DFT results

1. W2RuIr in I4/mmm, no. 139: vdW-DF3-opt1 volume of the conventional unit cell (Z = 2) 118.2 Å³
2. CaNd6Sc7Te14 in R-3: DFT-r2SCAN volume of the unit cell (hexagonal axes, Z = 3) 2412 Å³
3. RhGaSe3 in P2_1/m, no. 11: r2SCAN+D3(BJ) unit cell volume (10 atoms) 226.5 Å³, volume per atom 22.65 Å³
4. TaSi5C5Sn in P3m1: DFT-PBEsol unit-cell volume 151.4 Å³, number of atoms in the cell 12
5. HfW2CrN2 in P4mm, no. 99: DFT (LDA) unit cell volume (6 atoms) 68.73 Å³
6. MnFeSi in P-62m, no. 189: DFT-r2SCAN unit cell volume 108.7 Å³, number of formula units Z 3
7. V2TiReS8 in Amm2, no. 38: r2SCAN+D3(BJ) volume of the conventional unit cell (48 atoms) 842.5 Å³
8. zirconium disilicide (ZrSi2) in Cmcm, no. 63: revTPSS unit cell volume (Z = 4) 196.6 Å³
9. RbCeCuBr6 in P-1: r2SCAN+rVV10 volume of the unit cell 642.6 Å³, number of formula units Z 2, volume per atom 35.70 Å³
10. Pb3SnSe2Te2 in R3m, no. 160: DFT-PBEsol unit-cell volume (hexagonal axes) 725.9 Å³, number of atoms in the cell 24
11. potassium trichlorogermanate (KGeCl3) in P2_1/m, no. 11: r2SCAN+rVV10 unit cell volume (Z = 2) 276.4 Å³
12. YPtAu2 in I4/mmm, no. 139: MACE-MPA-0 (machine-learned potential) unit cell volume 152.8 Å³, number of atoms in the cell 8
13. Rb2MnICl3 in I4mm, no. 107: r2SCAN+U unit cell volume (Z = 2) 456.7 Å³
14. scheelite-type lead tungsten oxide in I4_1/a, no. 88: DFT-r2SCAN conventional cell volume 361.4 Å³, number of atoms in the cell 24
15. Fe6InSi in P-6m2, no. 187: PET-OMat-S (machine-learned potential) cell volume V 100.9 Å³, number of formula units Z 1, volume per atom 12.61 Å³
16. Tl2HSBr in P2_1/m, no. 11: DFT-r2SCAN cell volume 271.7 Å³, number of atoms in the cell 10
17. GaZrF7 in P2_1, no. 4: DFT-r2SCAN volume of the conventional unit cell 221.0 Å³, number of atoms in the cell 18, volume per atom 12.28 Å³
18. Cu6SbAsSe8 in Amm2, no. 38: DFT-PBEsol volume of the conventional unit cell 694.2 Å³, number of formula units Z 2
19. TiIrSi in Pnma, no. 62: SevenNet-0 (machine-learned potential) volume of the unit cell (Z = 4) 176.2 Å³, volume per atom 14.69 Å³
20. TiV2RuN4 in P-3m1, no. 164: DFT-r2SCAN volume of the conventional unit cell 72.78 Å³, number of atoms in the cell 8
21. Ba4ZnN3F in I4mm, no. 107: r2SCAN+rVV10 unit cell volume (Z = 2) 397.8 Å³
22. TiV2Ru in F-43m, no. 216: DFT-r2SCAN unit cell volume (Z = 4) 221.0 Å³, volume per atom 13.81 Å³
23. AgCu9 in Pmmm: DFT-PBEsol unit cell volume (10 atoms) 118.9 Å³
24. Sr2Fe2O5 in Pbam, no. 55: r2SCAN+rVV10 cell volume (Z = 2) 228.2 Å³, volume per atom 12.68 Å³
25. ordered Sn0.25Si0.25Ge0.5 in R3m, no. 160: DFT-PBE volume of the unit cell (hexagonal axes, 12 atoms) 309.6 Å³, volume per atom 25.80 Å³
26. Si2CO2 in I-4m2, no. 119: PBE+D3(BJ) cell volume V (10 atoms) 107.4 Å³
27. ScGaAl2N4 in P3m1, no. 156: WC cell volume V (8 atoms) 93.83 Å³
28. ErOsSi in P-62m, no. 189: DFT-r2SCAN volume of the conventional unit cell 153.0 Å³, number of formula units Z 3
29. Mg2SnSiSb4 in I-4: rev-vdW-DF2 unit-cell volume 525.4 Å³, number of atoms in the cell 16
30. C20H32CoN10O8 in P-1, no. 2: r2SCAN+rVV10 cell volume 639.0 Å³, number of atoms in the cell 71
31. Fe3Al2Si in P6_3/mmc, no. 194: MACE-MPA-0 (machine-learned potential) unit-cell volume 147.3 Å³, number of formula units Z 2, volume per atom 12.27 Å³
32. Cs3TlCd2Br8 in P-3m1, no. 164: r2SCAN+rVV10 unit cell volume (Z = 1) 565.2 Å³